According to PET-OMAD-S (machine-learned potential), Ge₄Sn₂S₄TeSe (space group Cm, no. 8) has a formation energy from the elements of -0.28 eV/atom.

At the r2SCAN+rVV10 level, Cs2CdO2 (space group C2/m) shows an energy above the hull (EAH) of 37 meV per atom, a cohesive energy of the solid of 2.98 eV/atom and a density of 5.19 g/cm³.

At the DFT-r2SCAN level, a P–vacancy defect pair (P_Si–V_O) in zirconium silicate (space group I4₁/amd, no. 141) shows a (3+/1+) charge transition level above the VBM of 1.50 eV, a (1+/0) charge transition level above the VBM of 4.55 eV, a (0/1-) charge transition level above the VBM of 4.80 eV and a (1-/3-) charge transition level above the VBM of 4.77 eV.

According to r2SCAN with spin–orbit coupling, VFePd₄ (space group Pmmm, no. 47) has an orbital moment μL of V for b-axis magnetisation of -0.013 μB and an orbital contribution to the V magnetic moment with spins oriented along the c axis of 0.010 μB.

At the DFT-r2SCAN level, the (0001) face of ordered Zr₀.₅Ti₀.₅N (space group R-3m, no. 166) (outermost layer half a plane of Ti, subsurface N) shows a work function of 3.67 eV.

According to DFT-r2SCAN, PrCuGe₂ (space group Cmcm, no. 63) has a lightness in the CIE L*a*b* color space of 80, a CIELAB red-green coordinate a* of 0.00, a CIELAB yellow-blue coordinate b* of 5 and a CIELAB chroma C* of 5.

According to DFT-r2SCAN, Co₃Pt₂Ga₈ (space group Cmmm, no. 65) has a volume of 14.9 Å^3/atom.

According to DFT-PBEsol, Sr₂Ir (space group I4/mcm, no. 140) has a volume of 28.6 Å^3/atom.

According to DFT-HSE06, AlNpO₃ (space group R-3c, no. 167) has a calculated min. direct gap of 2.87 eV.

According to DFT-PBEsol, RbNa₂CuS₂ (space group I4/mmm, no. 139) (remark: doubtful: the cell is unstable against strain in DFT) has a stiffness matrix element C11 of 39.98 GPa, a stiffness matrix element C12 of 9.93 GPa, a stiffness matrix element C13 of 22.29 GPa, a stiffness matrix element C33 of 50.53 GPa and a stiffness matrix element C44 of -8.54 GPa.

At the r2SCAN+rVV10 level, Se on the Cl site (Se_Cl) (1-fold site) in PtTeCl₂ (space group P2₁/m, no. 11) (1 in 16) shows a total magnetic moment per cell of 1 μB and a largest local magnetic moment (spin contribution) of 0.411 μB.

According to r2SCAN+rVV10, F-43m SiGe(110) with an I-42d CuInS₂(110) overlayer has an interfacial work of separation of 1.97 J m-2, a shortest nearest-neighbor distance across the interface of 2.23 Å and an interface dipole of -0.274 eV.